Calculated properties

## CuPt2Sc [I4/mmm, no. 139]
SevenNet-0 (machine-learned potential) results
volume of the conventional unit cell: 123.9 Å³
number of atoms in the cell: 8
volume per atom: 15.49 Å³

## NbLaBa2O6 [C2/m, no. 12]
DFT-PBE results
unit cell volume (20 atoms): 330.0 Å³

## SmPdAu2 [Pmmn]
DFT-r2SCAN results
volume of the conventional unit cell: 155.8 Å³
number of atoms in the cell: 8

## Ca4GeS5 [I4, no. 79]
PET-OMAD-S (machine-learned potential) results
volume of the conventional unit cell: 439.5 Å³
number of atoms in the cell: 20

## HfMo6S14I4Br2Cl6 [C2]
r2SCAN+D4 results
volume of the conventional unit cell: 1769 Å³
number of atoms in the cell: 66

## AlScO3 [P21/m, no. 11]
MACE-MPA-0 (machine-learned potential) results
volume of the unit cell (Z = 2): 121.9 Å³
volume per atom: 12.19 Å³

## InAg5Sb [P4/mmm, no. 123]
WC results
unit cell volume: 140.6 Å³
number of atoms in the cell: 7

## Ge11As9 [Pnnm, no. 58]
DFT-r2SCAN results
unit cell volume (Z = 4): 3039 Å³

## Ag2AuPt3Pd4La2 [Pm, no. 6]
DFT-r2SCAN results
volume of the unit cell (Z = 1): 224.4 Å³
volume per atom: 18.70 Å³

## WSbO4 [Pnc2, no. 30]
HSE12s results
unit cell volume (12 atoms): 183.3 Å³

## Al2NAs [Pmn21, no. 31]
DFT (LDA) results
unit-cell volume: 119.8 Å³
number of atoms in the cell: 8

## ordered Sn0.375Ge0.625 [Cm, no. 8]
GFN1-xTB (tight binding) results
unit cell volume: 434.9 Å³
number of atoms in the cell: 16

## B2AlN3 [Imm2, no. 44]
DFT-PBEsol results
volume of the conventional unit cell: 86.97 Å³
number of atoms in the cell: 12

## Ti2FeS2Se2 [C2/m, no. 12]
MACE-MPA-0 (machine-learned potential) results
unit-cell volume (Z = 2): 243.2 Å³

## BeCu2Mg2Si [Cmcm, no. 63]
DFT-r2SCAN results
conventional cell volume (24 atoms): 322.3 Å³

## SnGa6Cu6 [Immm, no. 71]
DFT-r2SCAN results
unit cell volume (26 atoms): 380.4 Å³

## B2 TiRu [Pm-3m]
WC results
cell volume V: 28.38 Å³
number of atoms in the cell: 2
volume per atom: 14.19 Å³

## Zr2As3PS12 [Pm, no. 6]
DFT-r2SCAN results
volume of the conventional unit cell: 485.4 Å³
number of atoms in the cell: 18
volume per atom: 26.97 Å³

## Ru2O5 [P42/mnm]
DFT-r2SCAN results
unit-cell volume (Z = 4): 353.4 Å³
volume per atom: 12.62 Å³

## HfTa2Si9C12 [P31m]
PET-OMat-S (machine-learned potential) results
unit-cell volume: 277.9 Å³
number of formula units Z: 1
volume per atom: 11.58 Å³

## GeAsSe [P-3m1]
r2SCAN+rVV10 results
volume of the unit cell: 136.9 Å³
number of atoms in the cell: 6

## HfGe2 [Cmcm, no. 63]
CHGNet 0.3.0 (machine-learned potential) results
unit-cell volume (12 atoms): 218.3 Å³

## YB [Cmcm, no. 63]
SCAN results
unit cell volume: 146.1 Å³
number of formula units Z: 4
volume per atom: 18.27 Å³

## SrMgNi4 [F-43m]
DFT-r2SCAN results
cell volume: 356.4 Å³
number of atoms in the cell: 24
volume per atom: 14.85 Å³

## La3O4 [R-3m]
DFT-r2SCAN results
cell volume V (hexagonal axes): 354.1 Å³
number of atoms in the cell: 21

## Ca3GaO [Pm-3m]
PET-OMAD-S (machine-learned potential) results
unit cell volume (5 atoms): 106.2 Å³

## ordered InSb0.25As0.75 [Pm-3m, no. 221]
PET-OMAD-S (machine-learned potential) results
volume of the unit cell: 191.6 Å³
number of atoms in the cell: 8
volume per atom: 23.95 Å³

## CuIrIn4 [P4/mmm]
r2SCAN+D3(BJ)-ATM+SOC results
volume of the unit cell (6 atoms): 125.3 Å³

## GaHg2CuS4 [I-42m, no. 121]
SevenNet-0 (machine-learned potential) results
cell volume (16 atoms): 364.4 Å³

## InAg5F8 [C2/m, no. 12]
PET-MAD-S 1.6 (machine-learned potential) results
conventional cell volume (28 atoms): 435.4 Å³

## koettigite (Zn3(AsO4)2·8H2O)
r2SCAN+rVV10 results
volume of the unit cell (74 atoms): 606.1 Å³

## Cd2PbSSe2 [Imm2, no. 44]
DFT-r2SCAN results
unit cell volume (Z = 2): 371.5 Å³